First-principles data

With DFT (r2SCAN), we obtain for Ga4MgCa in Immm an average atomic basin volume of calcium from Bader analysis of 14.2 Å^3, an average atomic basin volume of magnesium from Bader analysis of 6.9 Å^3 and an average atomic basin volume of gallium from Bader analysis of 24.5 Å^3.

Calculations on MnCdBr4 in R-3m with r2SCAN+U+rVV10 yield a volume magnetization μ_0M of 0.35 T.

With DFT (r2SCAN), we obtain for Al6Ca3N8 in Pbam a magnetic moment per atom of 0.00 μB per atom.

With DFT (r2SCAN), we obtain for Sc2Ag3YS6 in C2/m a number of 4d electrons per silver atom in filled states of 9.8, a DOS-weighted average of E − E_VBM over occupied Ag 4d states of -3.23 eV, a number of 4d electrons per yttrium atom in filled states of 1.8, a number of 3d electrons per scandium atom in filled states of 1.6, a number of 3p electrons per sulfur atom in filled states of 4.9 and a DOS-weighted average of E − E_VBM over occupied S 3p states of -2.59 eV.

With hybrid DFT (HSE06), we obtain for HfHo3Rb3S8 in R-3m (remark: 4f levels left out) a computed energy band gap of 2.85 eV.

Calculations on Ni4CaB4 in P42/n with DFT (r2SCAN) yield a mass per unit volume of 5.65 g cm⁻³, an energy relative to competing phases of 51 meV per atom, a cohesive energy per atom of 5.40 eV/atom and an electronic DOS g(E_F) of 0.44 per eV per atom.

Calculations on TmMg(110) (Pm-3m) deposited on Cr3Si(110) (Pm-3n) with r2SCAN+rVV10 yield a work of separation of 3.41 J m⁻², a shortest interatomic distance across the interface of 2.65 Å and a work function of the film minus that of the substrate of -0.37 eV.

With DFT (r2SCAN), we obtain for Os5Sc2B4 in Pbam a formation energy per atom of -0.53 eV/atom.

With r2SCAN+rVV10, we obtain for LaPd3(111) (Pm-3m) deposited on MoSe2(0001) (P63/mmc) a shortest interatomic distance across the interface of 2.76 Å and a dipole potential step across the interface of -0.942 eV.

With DFT (r2SCAN), we obtain for Ca6Si2O in P21/c a formation energy per atom of -1.02 eV/atom.

With DFT (r2SCAN), we obtain for MgB12C2 in Imma (at 600 K) a κ_L ∥ a (within one 100 nm grain) of 14 W m-1 K-1, a lattice thermal conductivity along the b axis within a single 100 nm grain of 8.2 W m-1 K-1 and a c-axis lattice thermal conductivity of a single 100 nm grain of 14 W m-1 K-1.

Calculations on EuNpP2O8 in P-1 with r2SCAN+U yield a plasma energy ħω_p of 0.32 eV, an rms electron group velocity at E_F of 0.21 ×10⁵ m/s, a resistivity–mean free path product (ρλ) of 114 ×10⁻¹⁶ Ω m², a lowest free-carrier plasma energy of 0.20 eV, a maximum plasma frequency of 0.43 eV and a figure of merit ρλ along the optimal transport axis of 73.3 ×10⁻¹⁶ Ω m².